HISS run on AlPtSr₂ [R3m], +1% uniaxial strain parallel to [11-20] finished: volume = 34.5 Å³/atom
PBEsol run on WNi2 [Cmcm] finished: volume = 12.0 Å³/atom
r2SCAN run on PtNi [Fm-3m], NM calculation finished: volume = 14.7 Å³/atom
r2SCAN run on B₃N₂As [P3m1] finished: volume = 8.3 Å³/atom